1. LiNiI$_{4}$ (space group #10): PBEsol+SOC (remark: another spin order may be lower) magnetic moment per formula unit 1.07 μB
2. NaPd$_{2}$Tl (space group #194): DFT (r2SCAN) magnetic moment per formula unit 0.00 μB
3. IrTe2 (space group P-3m1): rev-vdW-DF2 magnetic moment per formula unit 0.00 μB
4. NiAs$_{2}$O$_{6}$ (space group #162): DFT (r2SCAN) magnetic moment per formula unit 0.00 μB
5. TlInTeSe$_{4}$ (space group #82): r2SCAN+rVV10 magnetic moment per formula unit 0.00 μB
6. ErPS$_{4}$ (space group #141): PBEsol+U (remark: another spin order may be lower) magnetic moment per formula unit 3.0 μB
7. Ag$_{2}$ZnGeTe$_{4}$ (space group #82): r2SCAN+rVV10 magnetic moment per formula unit 0.00 μB
8. Pt12Si5P (space group P4/mmm): DFT (r2SCAN) magnetic moment per formula unit 0.00 μB